Simulation summary

DFT (r2SCAN) predicts that Am2LiFrO4 (#63) has a states at Fermi level with spin-orbit coupling of 0.26 per eV per atom.

DFT (r2SCAN) predicts that AgAu2 (I4/mmm) has a states at Fermi level with spin-orbit coupling of 0.27 per eV per atom.